Formula  Space group  Functional  Remark  Result
Te8 Ti3 V1  R-3m  rev-vdW-DF2  -  unit cell volume (hexagonal axes) 971.3 Å³; number of formula units Z 3; volume per atom 26.98 Å³
Ba8 Cu1 Pd3  R-3m  r2SCAN+rVV10  -  cell volume (hexagonal axes, 36 atoms) 1602 Å³
vanadium monoxide (VO)  Pm-3m  r2SCAN+rVV10  -  cell volume V 58.61 Å³; number of formula units Z 3
Co1 Mo4 Ni1 Ru6  Cm  PBEsol  -  unit cell volume 324.7 Å³; number of formula units Z 2
As8 La4 Zn3  P-42m  r2SCAN+rVV10  -  volume of the conventional unit cell (Z = 1) 340.8 Å³
Ca7 Ni4 Sr1  P1  r2SCAN  -  cell volume (12 atoms) 358.8 Å³
Eu2YTaO6  R-3  r2SCAN  -  conventional cell volume (hexagonal axes, Z = 3) 420.6 Å³
Al1 F9 In2  P321  r2SCAN  -  unit cell volume (12 atoms) 184.4 Å³
Ag4 Ca3  R-3  r2SCAN  -  unit-cell volume (hexagonal axes, Z = 6) 1022 Å³; volume per atom 24.34 Å³
germanium difluoride (GeF2)  Fm-3m  rev-vdW-DF2  -  cell volume (12 atoms) 166.1 Å³; volume per atom 13.84 Å³
Mn1 Pt1 Se4  C2/m  rVV10  not the ground state  unit cell volume 259.3 Å³; number of formula units Z 2; volume per atom 21.61 Å³
Zr2S  Cmcm  PET-MAD-S 1.6 (machine-learned potential)  -  volume of the unit cell (Z = 4) 245.5 Å³
Ba1 Cd1 Cu2 Zn1  I-4m2  SevenNet-l3i5 (machine-learned potential)  -  conventional cell volume 223.5 Å³; number of atoms in the cell 10; volume per atom 22.35 Å³
Co3 Ge1 Zn2  P-3m1  PBEsol  -  unit cell volume (Z = 1) 67.89 Å³
InGaAl2SbAs3  Cm  r2SCAN  -  unit cell volume 411.7 Å³; number of atoms in the cell 16
As2 C2 Ta3 V1  P3m1  r2SCAN  -  unit cell volume 109.0 Å³; number of formula units Z 1
Co1 Ni1 Ru2 Si4 Sr4  I-42m  PBEsol  -  volume of the conventional unit cell 548.6 Å³; number of formula units Z 2
Na1 O2 Sc1  I41/amd  PBEsol  -  unit cell volume (Z = 4) 179.9 Å³
Ag1 P1 S3  C2/m  r2SCAN+rVV10  -  cell volume 419.8 Å³; number of formula units Z 4
Ga8 S3 Te5  Pm  r2SCAN+D3(BJ)  -  cell volume V (16 atoms) 434.5 Å³; volume per atom 27.16 Å³
LuScMnFe3C4  C2  r2SCAN  -  volume of the unit cell 211.8 Å³; number of formula units Z 2
Al2 As2 In3 Sb3  Imm2  PBE  -  unit cell volume 621.3 Å³; number of formula units Z 2
Cu1 Ga1 Sr1  P63/mmc  PET-OMAD-S (machine-learned potential)  -  cell volume 139.5 Å³; number of formula units Z 2
Cu1 Ni2 Te6  C2/m  r2SCAN+rVV10  -  unit-cell volume (18 atoms) 409.5 Å³